Computed values

Calculations on KTi2H2F11(110) (No. 2) (terminated by F (out of 3 F), with H, F, 2 F (out of 3 F) and K beneath, from the bulk band edges) with hybrid DFT (HSE06) yield a surface electron affinity of 4.37 eV.
With r²SCAN+U+rVV10, we obtain for CsVCl3 (No. 194) a √⟨u_c²⟩ of Cs at 298 K of 0.173 angstrom, an rms displacement of Cs perpendicular to c at 298 K of 0.144 angstrom, a √⟨u_c²⟩ of V at 298 K of 0.111 angstrom, an rms displacement of V perpendicular to c at 298 K of 0.116 angstrom, a √⟨u_c²⟩ of Cl at 298 K of 0.131 angstrom and an rms displacement of Cl perpendicular to c at 298 K of 0.133 angstrom.
With rVV10, we obtain for TaPt2S3Se3 (P3m1) a B_0 of 47 GPa.
Calculations on PbCrO(BO3) (No. 62) (calculated at 600 K) with r²SCAN+U yield a median mean free path (MFP) of heat-conducting phonons of 35 nm, a median v_g of heat-carrying phonons of 2.4 km s⁻¹ and a median lifetime of the phonons responsible for heat conduction of 15 ps.
Calculations on Ag2Sc2ZrS6 (No. 162) with DFT (r2SCAN) yield a band gap pressure coefficient of -60.5 meV/GPa, a computed band-gap deformation potential dE_g/d ln V of 3.92 eV, a computed logarithmic volume derivative of the minimum direct bandgap of 3.06 eV and a bulk modulus −V(∂P/∂V) of 64.7 GPa.
With DFT (r2SCAN), we obtain for SrMgPtAg (R3m) a volume-specific absorption cross-section σ_abs/V of a small sphere in H₂O (400–700 nm) of 28 μm²/μm³ and a volume-specific absorption cross-section σ_abs/V of a small sphere in H₂O (700–1350 nm) of 6.5 μm²/μm³.
Calculations on HfZnPN (No. 166) with r²SCAN shifted to the HSE06 gap yield a computed onset energy in excess of the band gap E_g of 1.16 eV, an optical absorption edge at 10 μm⁻¹ (direct transitions only) of 2.71 eV, an α at 589 nm (direct transitions only) of 3.2 per μm and a theoretical maximum power conversion efficiency of a 0.5 μm thick solar cell from direct absorption of 8.0 %.
Calculations on BiI3 (No. 162) (calculated at 300 K) with r²SCAN+rVV10 yield a third- to second-order force ratio F_3/F_2 in percent at classical thermal displacements of 23, a four-phonon share of heat-carrying phonon scattering in per cent of 14 and a percentage contribution of tunneling to thermal conductivity of 14.
With r²SCAN shifted to the HSE06 gap, we obtain for Li2ZnSnO4 (Pc) an optical absorption edge at 1 μm⁻¹ (direct transitions only) of 3.70 eV, a computed onset energy in excess of the band gap E_g of 0.01 eV, an optical absorption edge at 10 μm⁻¹ (direct transitions only) of 4.15 eV, an α at 589 nm (direct transitions only) of 0.00 per μm and a theoretical maximum power conversion efficiency of a 0.5 μm thick solar cell from direct absorption of 0.5 %.
With DFT (r2SCAN), we obtain for Ta3NiO8 (No. 8) a cell volume per atom of 13.0 Å3/atom.
Calculations on La3AuN (Cmcm) with r²SCAN+rVV10 yield a DOS(E_F) of 0.75 per eV per atom.
Calculations on CsHg2PuCl8 (No. 2) with r²SCAN+rVV10 yield a closest Hg–Cl contact distance of 2.37 angstrom, a closest Pu–Cl contact distance of 2.66 angstrom and a closest Cs–Cl contact distance of 3.36 angstrom.
Calculations on the (001) surface of mawbyite (PbFe2(AsO4)2(OH)2) (terminated by a half layer of PbO2, with As beneath) with r²SCAN+U yield a surface relaxation Δz of the outer Pb atoms (relative to the slab center, outward positive) of -0.27 angstrom.
Calculations on ScCrPd14 (No. 123) with DFT (r2SCAN) yield a cell volume per atom of 15.1 Å3/atom.
Calculations on amorphous B0.55Ca0.45O1.275 with r²SCAN+rVV10 (remark: a learned potential made the glass; this method failed its lab check; its conductivities tend to be low) yield a k_AF (T = 300 K) of 0.735 W/(m K) and a thermal diffusivity D at T = 300 K of 0.340 mm²/s.
Calculations on Sc2PtCu (No. 123) with DFT (r2SCAN) yield a mean atoms-in-molecules (AIM) basin volume for Sc of 10.8 Å3, a mean atoms-in-molecules (AIM) basin volume for Pt of 27.4 Å3 and a mean atoms-in-molecules (AIM) basin volume for Cu of 20.4 Å3.